## RaBe3O4 (P-62c)
r2SCAN shifted to the HSE06 gap results
photon energy hν at the 1 per micron onset of direct absorption: 6.09 eV
calculated excess of the optical onset over the energy gap: 0.84 eV
photon energy hν at the 10 per micron onset of direct absorption: 6.54 eV
direct optical absorption coefficient α at λ = 589 nm: 0.00 per μm
ideal solar cell efficiency η (thickness L = 0.5 μm, direct absorption): 0.0 %

## LiInPaCl6 (P-31c)
r2SCAN+rVV10 shifted to the HSE06 gap results
photon energy hν at the 1 per micron onset of direct absorption: 4.63 eV
calculated excess of the optical onset over the energy gap: 1.28 eV
photon energy hν at the 10 per micron onset of direct absorption: 5.00 eV
direct optical absorption coefficient α at λ = 589 nm: 0.00 per μm
ideal solar cell efficiency η (thickness L = 0.5 μm, direct absorption): 0.4 %

## Li3Ni2SbO6 (C2/m)
r2SCAN+U shifted to the HSE06 gap results
photon energy hν at the 1 per micron onset of direct absorption: 5.29 eV
calculated excess of the optical onset over the energy gap: 0.58 eV
photon energy hν at the 10 per micron onset of direct absorption: 5.39 eV
direct optical absorption coefficient α at λ = 589 nm: 0.00 per μm
ideal solar cell efficiency η (thickness L = 0.5 μm, direct absorption): 0.0 %

## K2Li2PdO4 (C2/m)
r2SCAN shifted to the HSE06 gap results
photon energy hν at the 1 per micron onset of direct absorption: 2.88 eV
calculated excess of the optical onset over the energy gap: 0.27 eV
photon energy hν at the 10 per micron onset of direct absorption: 3.64 eV
direct optical absorption coefficient α at λ = 589 nm: 0.00 per μm
ideal solar cell efficiency η (thickness L = 0.5 μm, direct absorption): 5.1 %

## C13H14N6O6 (P-1)
r2SCAN+rVV10 shifted to the HSE06 gap results
photon energy hν at the 1 per micron onset of direct absorption: 4.14 eV
calculated excess of the optical onset over the energy gap: 0.02 eV
photon energy hν at the 10 per micron onset of direct absorption: 4.57 eV
direct optical absorption coefficient α at λ = 589 nm: 0.00 per μm
ideal solar cell efficiency η (thickness L = 0.5 μm, direct absorption): 0.0 %

## Eu(OH)Br·2H2O (P4/nmm)
r2SCAN+rVV10 shifted to the HSE06 gap results
photon energy hν at the 1 per micron onset of direct absorption: 3.92 eV
calculated excess of the optical onset over the energy gap: 0.55 eV
photon energy hν at the 10 per micron onset of direct absorption: 4.50 eV
direct optical absorption coefficient α at λ = 589 nm: 0.00 per μm
ideal solar cell efficiency η (thickness L = 0.5 μm, direct absorption): 0.2 %

## C5H6Cl2GaN (P-1)
r2SCAN+rVV10 shifted to the HSE06 gap results
photon energy hν at the 1 per micron onset of direct absorption: 5.00 eV
calculated excess of the optical onset over the energy gap: 0.06 eV
photon energy hν at the 10 per micron onset of direct absorption: 5.20 eV
direct optical absorption coefficient α at λ = 589 nm: 0.00 per μm
ideal solar cell efficiency η (thickness L = 0.5 μm, direct absorption): 0.0 %

## SrPt(PO4)2 (C2/m)
r2SCAN shifted to the HSE06 gap results
photon energy hν at the 1 per micron onset of direct absorption: 3.94 eV
calculated excess of the optical onset over the energy gap: 0.51 eV
photon energy hν at the 10 per micron onset of direct absorption: 4.86 eV
direct optical absorption coefficient α at λ = 589 nm: 0.00 per μm
ideal solar cell efficiency η (thickness L = 0.5 μm, direct absorption): 0.1 %